Q: What does r2SCAN+U give for NaFeO2 (space group Pna21)?
A: The rms displacement along one axis at 0 K (Na) is 0.065 Å, the rms displacement along one axis at 0 K (Fe) is 0.042 Å and the rms displacement along one axis at 0 K (O) is 0.061 Å.

Q: What does r2SCAN+U give for triclinic iron scandium vanadium oxide (FeSc2VO6) (space group P1, #1)?
A: The rms displacement along one axis at 0 K (Fe) is 0.042 Å, the rms displacement along one axis at 0 K (Sc) is 0.042 Å, the rms displacement along one axis at 0 K (V) is 0.038 Å and the rms displacement along one axis at 0 K (O) is 0.054 Å.

Task: estimate the DFT-r2SCAN result for rhombohedral cupric hydrogen phosphate (space group R-3, #148).
Answer: rms displacement along one axis at 0 K (Cu) 0.042 Å, rms displacement along one axis at 0 K (H) 0.136 Å, rms displacement along one axis at 0 K (P) 0.041 Å and rms displacement along one axis at 0 K (O) 0.060 Å

Task: estimate the r2SCAN+rVV10 result for rhombohedral Cd4SeS3 (space group R3m, #160).
Answer: rms displacement along one axis at 0 K (Cd) 0.048 Å, rms displacement along one axis at 0 K (Se) 0.046 Å and rms displacement along one axis at 0 K (S) 0.054 Å

Q: What does r2SCAN+U give for Cr2P4O13 (space group P21/c)?
A: The rms displacement along one axis at 0 K (Cr) is 0.036 Å, the rms displacement along one axis at 0 K (P) is 0.038 Å and the rms displacement along one axis at 0 K (O) is 0.057 Å.

Q: What does DFT-r2SCAN give for cubic lanthanum copper oxide (LaCu7O12) (space group Im-3, #204)?
A: The rms displacement along one axis at 0 K (La) is 0.030 Å, the rms displacement along one axis at 0 K (Cu) is 0.035 Å and the rms displacement along one axis at 0 K (O) is 0.053 Å.

Q: What does DFT-r2SCAN give for orthorhombic calcium tin phosphide (Ca5Sn2P6) (space group Pbam, #55)?
A: The rms displacement along one axis at 0 K (Ca) is 0.054 Å, the rms displacement along one axis at 0 K (Sn) is 0.038 Å and the rms displacement along one axis at 0 K (P) is 0.053 Å.

Q: What does DFT-r2SCAN give for hexagonal BaGeSi3O9 (space group P-6c2, #188)?
A: The rms displacement along one axis at 0 K (Ba) is 0.040 Å, the rms displacement along one axis at 0 K (Ge) is 0.033 Å, the rms displacement along one axis at 0 K (Si) is 0.039 Å and the rms displacement along one axis at 0 K (O) is 0.056 Å.

Q: What does DFT-r2SCAN give for monoclinic Y4N2SeS2 (space group C2/m, #12)?
A: The rms displacement along one axis at 0 K (Y) is 0.037 Å, the rms displacement along one axis at 0 K (N) is 0.055 Å, the rms displacement along one axis at 0 K (Se) is 0.039 Å and the rms displacement along one axis at 0 K (S) is 0.054 Å.

Q: What does DFT-r2SCAN give for rhombohedral caesium cadmium nitrite (space group R3, #146)?
A: The rms displacement along one axis at 0 K (Cs) is 0.047 Å, the rms displacement along one axis at 0 K (Cd) is 0.043 Å, the rms displacement along one axis at 0 K (N) is 0.066 Å and the rms displacement along one axis at 0 K (O) is 0.078 Å.

Task: estimate the DFT-r2SCAN result for MgIn2GeN4 (space group I-42m).
Answer: rms displacement along one axis at 0 K (Mg) 0.050 Å, rms displacement along one axis at 0 K (In) 0.034 Å, rms displacement along one axis at 0 K (Ge) 0.034 Å and rms displacement along one axis at 0 K (N) 0.052 Å

Q: What does DFT-r2SCAN give for orthorhombic Sc2CrTeO8 (space group Cmmm, #65)?
A: The rms displacement along one axis at 0 K (Sc) is 0.041 Å, the rms displacement along one axis at 0 K (Cr) is 0.036 Å, the rms displacement along one axis at 0 K (Te) is 0.027 Å and the rms displacement along one axis at 0 K (O) is 0.054 Å.

Task: estimate the r2SCAN+U result for Mn3O2F4 (space group P42/mnm).
Answer: rms displacement along one axis at 0 K (Mn) 0.041 Å, rms displacement along one axis at 0 K (O) 0.059 Å and rms displacement along one axis at 0 K (F) 0.062 Å

Task: estimate the r2SCAN+U result for MgFeP2O7 (space group P-1).
Answer: rms displacement along one axis at 0 K (Mg) 0.053 Å, rms displacement along one axis at 0 K (Fe) 0.045 Å, rms displacement along one axis at 0 K (P) 0.040 Å and rms displacement along one axis at 0 K (O) 0.058 Å

Task: estimate the DFT-r2SCAN result for rhombohedral calcium lanthanum rhodium oxide (Ca3LaRhO6) (space group R-3c, #167).
Answer: rms displacement along one axis at 0 K (Ca) 0.050 Å, rms displacement along one axis at 0 K (La) 0.035 Å, rms displacement along one axis at 0 K (Rh) 0.031 Å and rms displacement along one axis at 0 K (O) 0.060 Å

Q: What does r2SCAN+rVV10 give for monoclinic C10H8CdN2O2S2 (space group P21/c, #14)?
A: The rms displacement along one axis at 0 K (N) is 0.058 Å, the rms displacement along one axis at 0 K (H) is 0.137 Å, the rms displacement along one axis at 0 K (Cd) is 0.047 Å, the rms displacement along one axis at 0 K (C) is 0.067 Å, the rms displacement along one axis at 0 K (O) is 0.066 Å and the rms displacement along one axis at 0 K (S) is 0.060 Å.

Q: What does DFT-r2SCAN give for monoclinic thulium monosilicate (space group P21/c, #14)?
A: The rms displacement along one axis at 0 K (Tm) is 0.030 Å, the rms displacement along one axis at 0 K (Si) is 0.039 Å and the rms displacement along one axis at 0 K (O) is 0.055 Å.

Task: estimate the DFT-r2SCAN result for Mn3As (space group Cmcm).
Answer: rms displacement along one axis at 0 K (Mn) 0.047 Å and rms displacement along one axis at 0 K (As) 0.040 Å

Task: estimate the r2SCAN+U result for Ba2FeRuO6 (space group Fm-3m).
Answer: rms displacement along one axis at 0 K (Ba) 0.034 Å, rms displacement along one axis at 0 K (Fe) 0.041 Å, rms displacement along one axis at 0 K (Ru) 0.029 Å and rms displacement along one axis at 0 K (O) 0.057 Å

Q: What does DFT-r2SCAN give for orthorhombic europic fluoride?
A: The rms displacement along one axis at 0 K (Eu) is 0.031 Å and the rms displacement along one axis at 0 K (F) is 0.061 Å.

Q: What does r2SCAN+rVV10 give for Th3P4-type La3Te4?
A: The rms displacement along one axis at 0 K (La) is 0.040 Å and the rms displacement along one axis at 0 K (Te) is 0.039 Å.

Task: estimate the DFT-r2SCAN result for stannite CuZn2GaSe4 (space group I-42m).
Answer: rms displacement along one axis at 0 K (Cu) 0.053 Å, rms displacement along one axis at 0 K (Zn) 0.048 Å, rms displacement along one axis at 0 K (Ga) 0.043 Å and rms displacement along one axis at 0 K (Se) 0.042 Å

Task: estimate the r2SCAN+rVV10 result for trigonal C6H15BrN3NaO3 (space group P31c, #159).
Answer: rms displacement along one axis at 0 K (Na) 0.068 Å, rms displacement along one axis at 0 K (C) 0.059 Å, rms displacement along one axis at 0 K (O) 0.068 Å, rms displacement along one axis at 0 K (N) 0.071 Å, rms displacement along one axis at 0 K (H) 0.138 Å and rms displacement along one axis at 0 K (Br) 0.054 Å

Q: What does r2SCAN+U give for monoclinic CaMnTi(PO4)3 (space group Cc, #9)?
A: The rms displacement along one axis at 0 K (Ca) is 0.054 Å, the rms displacement along one axis at 0 K (Mn) is 0.039 Å, the rms displacement along one axis at 0 K (Ti) is 0.039 Å, the rms displacement along one axis at 0 K (P) is 0.040 Å and the rms displacement along one axis at 0 K (O) is 0.063 Å.